Fr₂Rb₂Cu₃AgTe₄ in Cm by r²SCAN+rVV10 => cell volume 793.0 Å³, number of atoms in the cell 24
MnAuNbS₄ in P3m1 by r²SCAN+rVV10 => cell volume (Z = 11) 1421 Å³
Ta₂RhPd in P4/mmm by HSE06 hybrid DFT => unit-cell volume 63.03 Å³, number of atoms in the cell 4
Rb₂GeTe₂S in C2/m by HSEsol => unit cell volume (24 atoms) 921.6 Å³
Na₂ZnS₂ in Ibam by MACE-MPA-0 (machine-learned potential) => volume of the unit cell 432.2 Å³, number of atoms in the cell 20
HfW₂Si₆ in C222 by PET-OMAD-S (machine-learned potential) => unit cell volume 252.8 Å³, number of atoms in the cell 18, volume per atom 14.05 Å³
CoIr₂Si₆ in P-3m1 by DFT (PBEsol) => unit cell volume (Z = 1) 128.9 Å³
CaPbZr₂O₆ in Amm2 by DFT (PBEsol) => volume of the conventional unit cell (Z = 2) 275.0 Å³
Sr₄Hf₂ZrTiO₁₂ in P4/m by DFT (PBEsol) => volume of the conventional unit cell 262.1 Å³, number of atoms in the cell 20, volume per atom 13.11 Å³
MoO₃ in Pnma by r²SCAN+U => unit cell volume 418.2 Å³, number of formula units Z 8, volume per atom 13.07 Å³
ZnMo₂O₇ in P2₁ by r2SCAN meta-GGA => volume of the conventional unit cell 362.2 Å³, number of atoms in the cell 20, volume per atom 18.11 Å³
TaNb₄Mo in Cmmm by r2SCAN meta-GGA => volume of the conventional unit cell 210.6 Å³, number of formula units Z 2
GaCr₃HfSe₈ in R3m by r2SCAN meta-GGA => cell volume V (hexagonal axes) 881.0 Å³, number of formula units Z 3
Cs₅BC₅ in C222₁ by r²SCAN+rVV10 => volume of the conventional unit cell (Z = 4) 1980 Å³, volume per atom 45.00 Å³
Cd₂Zn₂Se₃Te in P3m1 by DFT (PBEsol) => unit cell volume 211.9 Å³, number of atoms in the cell 8, volume per atom 26.48 Å³
SO₂ in Fdd2 by HSE06 hybrid DFT => unit-cell volume (Z = 8) 577.6 Å³, volume per atom 24.06 Å³
scheelite-type CaWO₄ by r2SCAN meta-GGA => unit cell volume (24 atoms) 311.5 Å³
CoNiSi₄ in C2/m by PET-OMAD-S (machine-learned potential) => unit cell volume (Z = 4) 303.9 Å³
PbGeSi₄ in Cm by r2SCAN meta-GGA => volume of the unit cell (Z = 2) 278.6 Å³, volume per atom 23.22 Å³
In2Al6As7P in P3m1 by GFN1-xTB (tight binding) => unit cell volume 364.4 Å³, number of formula units Z 1
FeNi2Pt6 in Fmmm by r2SCAN meta-GGA => unit-cell volume 504.4 Å³, number of atoms in the cell 36
Ca₂CuO₂Cl₂ in I4/mmm by DFT (PBEsol) => unit cell volume 218.7 Å³, number of atoms in the cell 14
UHTe in P4/nmm by DFT (PBE) => volume of the conventional unit cell (6 atoms) 118.3 Å³, volume per atom 19.71 Å³
ZnGeO₃ ilmenite by r2SCAN meta-GGA => unit cell volume (hexagonal axes, 30 atoms) 295.8 Å³